HfV3Co4Si4 (Pm); DFT (r2SCAN); cell volume V (12 atoms) 148.5 Å³
CaF2-type cobalt disilicide; DFT (PBE); cell volume 154.0 Å³; number of atoms in the cell 12; volume per atom 12.83 Å³